Computed values

r2SCAN+U run on Sr₅Ti₅O₁₃ (P-1, #2) finished: nearest-neighbour Ti–O distance = 1.85 angstrom, nearest-neighbour Sr–O distance = 2.55 angstrom
r2SCAN+rVV10 run on K2PaUSe4 (P2/m) finished: nearest-neighbour Pa–Se distance = 2.91 angstrom, nearest-neighbour U–Se distance = 2.95 angstrom, nearest-neighbour K–Se distance = 3.25 angstrom
r²SCAN run on La4Pt2Ag5 (P2/m) finished: d_NN(Ag–Ag) = 2.82 angstrom, nearest-neighbour Pt–Ag distance = 2.85 angstrom, nearest-neighbour La–Pt distance = 2.90 angstrom
r²SCAN run on NbPd₇Sb₂ (I4/mmm, #139) finished: nearest-neighbour Pd–Sb distance = 2.71 angstrom, nearest-neighbour Nb–Pd distance = 2.77 angstrom, d_NN(Pd–Pd) = 2.77 angstrom
r²SCAN run on Sr₂MgCuZn₂ (Ibam, #72) finished: nearest-neighbour Cu–Zn distance = 2.52 angstrom, nearest-neighbour Mg–Zn distance = 2.78 angstrom, nearest-neighbour Sr–Cu distance = 3.19 angstrom
r²SCAN run on Sr2LaCu9 (R-3m) finished: d_NN(Cu–Cu) = 2.48 angstrom, nearest-neighbour La–Cu distance = 3.06 angstrom, nearest-neighbour Sr–Cu distance = 3.12 angstrom
r²SCAN run on PbAcAg₂F₈ (P-1, #2) finished: nearest-neighbour Ag–F distance = 2.20 angstrom, nearest-neighbour Ac–F distance = 2.48 angstrom, nearest-neighbour Pb–F distance = 2.52 angstrom
r²SCAN run on GdYO₂Se (P3m1, #156) finished: nearest-neighbour Y–O distance = 2.27 angstrom, nearest-neighbour Gd–O distance = 2.31 angstrom, nearest-neighbour Y–Se distance = 2.98 angstrom